Simulation summary

Crystal, Symmetry, System, Theory, Remark, Result
hexagonal C(0001)/rhombohedral Bi2Te3(0001), -, -, r2SCAN+rVV10, -, shortest distance across the interface 3.61 angstrom
zinc-blende CdS, F-43m, "+2% uniaxial strain along [110], other dimensions held", DFT-PBEsol, -, E_strain 2.717 meV atom⁻¹; uniaxial normal stress (compression negative) 1.774 GPa
sulvanite Cu3NbTe4 (111) surface, -, -, r2SCAN+rVV10, may be polar, E_surf 0.72 J m⁻²
SrAc2H4S2, I4/mmm, temp. 300 K, DFT (r2SCAN), -, "median v_g of heat-carrying phonons along the κ_max direction 1.7 km s⁻¹; median phonon lifetime (heat-carrying modes, κ_max direction) 23 ps"